We ran PBE on CaLa₂NiO₆ in P2₁/c, monoclinic and found that its cell volume (Z = 2) is 262.2 Å³ and its volume per atom is 13.11 Å³.
When Ti5VCrBi in P4/mmm is calculated with r2SCAN, the cell volume is 142.5 Å³ and the number of formula units Z is 1.